DFT results

Q: What does PBEsol give for Ga4P3As (P3m1)?
A: The formation energy from the elements is -0.37 eV/atom.

Task: estimate the r2SCAN result for Y8CuAg2 (No. 8).
Answer: formation energy from the elements -0.06 eV/atom

Q: What does revPBE give for C14 CaMg2?
A: The formation energy from the elements is -0.12 eV/atom.
In experiments on it, the formation enthalpy is -40.2 kJ/mol (Laves phase, 298 K, Sn solution calorimetry).

Task: estimate the r2SCAN+rVV10 result for Cs3TlMg2Cl9 (No. 164).
Answer: formation energy from the elements -2.06 eV/atom